When ZrUK₂O₆ (Fm3̄m, cubic) is calculated with r2SCAN, the zz component of the K electric-field-gradient tensor in its principal axis system is 0.00 ×10²¹ V/m², the zz component of the U electric-field-gradient tensor in its principal axis system is 0.00 ×10²¹ V/m², the zz component of the Zr electric-field-gradient tensor in its principal axis system is 0.00 ×10²¹ V/m², the zz component of the O electric-field-gradient tensor in its principal axis system is 1.65 ×10²¹ V/m², the η_Q(O) is 0.00 and the magnitude of e²qQ/h at the O site is 1.02 MHz.
When InAu₆O₈Cl (Fm3̄m, cubic) is calculated with r2SCAN, the zz component of the In electric-field-gradient tensor in its principal axis system is 0.00 ×10²¹ V/m², the zz component of the O electric-field-gradient tensor in its principal axis system is -9.19 ×10²¹ V/m², the η_Q(O) is 0.00, the magnitude of e²qQ/h at the O site is 5.69 MHz, the highest O NQR frequency is 1.71 MHz and the zz component of the Cl electric-field-gradient tensor in its principal axis system is 0.00 ×10²¹ V/m².
We ran r2SCAN on Ca2YSn9 (P4/mmm) and found that its zz component of the Ca electric-field-gradient tensor in its principal axis system is 0.16 ×10²¹ V/m², its η_Q(Ca) is 0.00, its magnitude of e²qQ/h at the Ca site is 0.155 MHz, its highest Ca NQR frequency is 0.033 MHz, its zz component of the Y electric-field-gradient tensor in its principal axis system is -1.03 ×10²¹ V/m² and its η_Q(Y) is 0.00.
We ran r2SCAN+U+rVV10 on α-VTeO4 (P21/c) and found that its zz component of the V electric-field-gradient tensor in its principal axis system is 8.58 ×10²¹ V/m², its η_Q(V) is 0.15, its magnitude of e²qQ/h at the V site is 10.8 MHz, its highest V NQR frequency is 2.31 MHz, its zz component of the Te electric-field-gradient tensor in its principal axis system is -50.9 ×10²¹ V/m² and its η_Q(Te) is 0.35.
When Ba₂TlKF₈ (P2/m, monoclinic) is calculated with r2SCAN, the zz component of the Ba electric-field-gradient tensor in its principal axis system is 8.35 ×10²¹ V/m², the η_Q(Ba) is 0.17, the magnitude of e²qQ/h at the Ba site is 47.7 MHz and the highest Ba NQR frequency is 23.9 MHz.
We ran r2SCAN on IrRh (C2/m, monoclinic) and found that its zz component of the Rh electric-field-gradient tensor in its principal axis system is 0.90 ×10²¹ V/m² and its η_Q(Rh) is 0.43.
When HgYRbI₆ (P312, trigonal) is calculated with r2SCAN+rVV10, the zz component of the I electric-field-gradient tensor in its principal axis system is -21.9 ×10²¹ V/m², the η_Q(I) is 0.83, the magnitude of e²qQ/h at the I site is 364 MHz and the highest I NQR frequency is 99.0 MHz.
When Co₃FeMo₂ (P6₃/mmc, hexagonal) is calculated with r2SCAN, the zz component of the Mo electric-field-gradient tensor in its principal axis system is 0.23 ×10²¹ V/m², the η_Q(Mo) is 0.00, the magnitude of e²qQ/h at the Mo site is 0.122 MHz, the highest Mo NQR frequency is 0.037 MHz, the zz component of the Fe electric-field-gradient tensor in its principal axis system is -3.81 ×10²¹ V/m² and the η_Q(Fe) is 0.00.